Within r2SCAN, Cs2RbRuF6 [Fm-3m] is found to have a m(Ru) of 0.64 Bohr magnetons. Ge1 Te2 [No. 164] was studied in WC, where its lowest optical phonon frequency at Γ (imaginary shown as negative) equals 104.6 cm⁻¹. Within r2SCAN+rVV10 with HSE06 band edges, substitutional cobalt on the magnesium site (Co(Mg)) in Cd1 Mg2 Se3 [No. 9] (site 4a at 0 0.08 0) is found to have a ZPL energy for electron capture by the +1 charge state of 2.54 eV, a relaxation energy for electron capture in charge state +1 of 0.27 eV, a ⟨ħω⟩ (e⁻ capture, initial q = +1) of 28 meV, a lower-bound Huang-Rhys factor for capture of an electron by the defect with charge +1 of 9.8, a classical NMP barrier (e⁻ capture, initial charge state +1) of 4.69 eV and an Eem (radiative e⁻ capture, initial charge +1) of 2.27 eV. Ag1 Cu1 O2 [No. 12] was studied in r2SCAN + SOC (remark: The undoped crystal's own electrons and holes change the coefficient by 10 μV/K or more up to 10²⁰ per cm³ at 300 K, up to 10²¹ at 600 K and up to 10²¹ at 900 K, and the second set's often at heavier doping and lower temperature too. Those values, of which some even have their sign reversed, hang on the overlap, and on giving electrons and holes the same relaxation time. r2SCAN can close a real gap. HSE06 gives these bands a gap of 0.83 eV), where its Seebeck coefficient α (undoped, direction of maximum σ, T = 300 K) equals 20 μV/K, its Seebeck coefficient α (undoped, direction of maximum σ, T = 600 K) equals 27 μV/K, its Seebeck coefficient α (undoped, direction of maximum σ, T = 900 K) equals 25 μV/K, its 300 K undoped thermopower along the axis of second-highest σ equals -135 μV/K, its 600 K undoped thermopower along the axis of second-highest σ equals -141 μV/K and its 900 K undoped thermopower along the axis of second-highest σ equals -138 μV/K. C1 N1 Na1 O1 [No. 160] was studied in r2SCAN, where its εs equals 4.1. Ba2 Ge1 P2 [No. 14] (at 600 K) was studied in r2SCAN+rVV10, where its 50% quantile of the κL-weighted phonon frequency distribution for a 100 nm grain size equals 41 cm⁻¹ and its 90% quantile of the κL-weighted phonon frequency distribution for a 100 nm grain size equals 85 cm⁻¹. Within WC, Co1 Cu1 Ir1 Ti1 [No. 216] is found to have a DOS within ~0.2 eV of EF of 1.187 states/eV per atom, a Fermi velocity averaged over the Fermi surface of 2.082 10⁵ m/s and a largest on-site spin moment of 0.463 Bohr magnetons. Within MACE-MPA-0 (machine-learned potential), Al4 As1 P1 Sb2 [No. 121] is found to have a heat of formation of -0.31 eV/atom. Within r2SCAN+rVV10, Ag2 Rb2 S4 U1 [No. 12] is found to have a hole effective density of states (Nv) at 300 K of 1.4e+20 per cm³, a ΔE to next VB (same spin) of 0.33 eV and a splitting between the highest spin-up and highest spin-down valence states of 0.79 eV. Rb6TeO6 [R-3] was studied in r2SCAN, where its bandgap pressure coefficient αP equals 262 meV/GPa, its computed hydrostatic deformation potential of the gap (dE_g/dlnV) equals -6.18 eV, its computed direct band gap deformation potential ∂Eg,dir/∂ln V equals -6.45 eV and its hydrostatic bulk modulus equals 23.6 GPa. Ni15 Rh1 Zn4 [No. 123] was studied in r2SCAN, where its V/N equals 11.1 A^3/atom. I-42d CuInSe2(110) on I-42d CuInS2(110) was studied in r2SCAN+rVV10 with dielectric-dependent hybrid r2SCAN band edges, where its valence band offset (CuInSe₂ relative to CuInS₂) equals 0.19 eV. Experimentally, the interface of CuInS2 with CuInSe2 has a valence band offset of 0.87 eV (in size, core-level XPS). Ir1 Mg5 Rh2 [No. 139] was studied in r2SCAN, where its imaginary part of the interband dielectric function at 3 eV equals 7.3 and its imaginary part of the interband dielectric function at 5 eV equals 5.4. Ca1 Mg2 N2 [No. 164] (-2.25% uniaxial strain along [0001], other dimensions held) was studied in CHGNet 0.3.0 (machine-learned potential), where its strain energy per atom equals 2.468 meV per atom and its applied uniaxial stress (σ > 0 for tension) equals -2.574 GPa. As1 Cr1 Mn1 O6 [No. 102] (at 600 K) was studied in r2SCAN+U, where its median mean free path of heat-carrying phonons equals 38 nm, its median group velocity of heat-carrying phonons equals 4.6 km/s and its median τph (heat carriers) equals 7.2 ps. Within r2SCAN+U, K2 O6 Pu1 Sc1 [No. 225] is found to have an E_above_hull of 18 meV per atom and a calculated density of 5.52 g/cm^3. Within r2SCAN, Ga- or In-site Cd at the In₀.₅Ga₀.₅P-on-GaAs(001) interface (1.56×10¹⁴ per cm²) is found to have an E_rel (In site, In₀.₅Ga₀.₅P interior, main interface site = 0) of 0.29 eV and an E_rel (Ga site, In₀.₅Ga₀.₅P interior, main interface site = 0) of 0.15 eV. Within r2SCAN+rVV10 shifted to the HSE06 gap, Er(OH)2Cl [P21/m] (remark: 4f levels left out) is found to have a direct absorption edge (α = 1 μm⁻¹) of 7.02 eV, a computed absorption threshold measured from the band-gap energy of 0.77 eV, a direct absorption edge (α = 10 μm⁻¹) of 7.36 eV, a 589 nm absorption coefficient due to k-conserving transitions of 0.00 per μm and a η_max of an ideal 0.5 μm thick solar cell (direct transitions only) of 0.0 %. Within r2SCAN, B1 Ba1 Ga2 Ru2 [No. 123] is found to have an imaginary part of the interband dielectric function at 0.5 eV of 15, an imaginary part of the interband dielectric function at 0.75 eV of 15, an imaginary part of the interband dielectric function at 1 eV of 17, an imaginary part of the interband dielectric function at 1.25 eV of 13, an imaginary part of the interband dielectric function at 1.5 eV of 10 and an imaginary part of the interband dielectric function at 2 eV of 13. Within r2SCAN+rVV10, Fm-3m Au(111) on Cmcm Sr3Sn2O7(001), fit 2 is found to have a closest atomic contact across the interface of 2.12 Å and an interface dipole Δ of 0.269 eV. As2 S2 Se1 [No. 166] (-0.75% biaxial strain in the (0001) plane) was studied in HSE06+D3, where its V/N equals 21.0 A^3/atom. Within HSE06, Cs1 In2 P1 [No. 141] is found to have a DOS within ~0.2 eV of EF of 0.552 states/eV per atom. Within r2SCAN, the (10-1) surface of NbP2 [C2/m] is found to have a WF of 5.32 eV. An indium antisite on the tin site (In(Sn)) in In2 O5 Sn1 [No. 63] (in the growth that favours it most) was studied in r2SCAN with HSE06 band edges, where its energy of defect formation with the Fermi level at the gap centre equals 1.54 eV.